Q: What does PBEsol give for a (10-10)-oriented rhombohedral AuBi2Sb surface [R-3m] (5.0 Å slab)?
A: The E_surf is 0.36 J/m².

Q: What does r²SCAN give for a (112)-oriented tetragonal Mg3Nb15Sn2 surface [P-4m2]?
A: The E_surf is 2.01 J/m².

Task: estimate the r²SCAN result for a (101)-oriented chalcopyrite CdSiSb2 surface.
Answer: E_surf 0.54 J/m²

Task: estimate the r²SCAN result for the (001) surface of Sc2PtSi [Amm2].
Answer: E_surf 1.17 J/m²

Q: What does MACE-MPA-0 (machine-learned potential) give for a (110)-oriented tetragonal Ta2AuAl surface [P4/mmm] (8.1 Å slab)?
A: The E_surf is 1.95 J/m².

Task: estimate the r²SCAN result for a (2-21)-oriented triclinic Ti4Ir3 surface [P-1].
Answer: E_surf 1.97 J/m²

Task: estimate the HSE06 result for the (10-11) surface of rhombohedral magnesium hafnate (MgHfO3) [R-3] (17.5 Å slab).
Answer: E_surf 1.54 J/m²

Task: estimate the r²SCAN result for the (101) surface of orthorhombic tricopper silicide (Cu3Si) [Pmmn].
Answer: E_surf 1.29 J/m²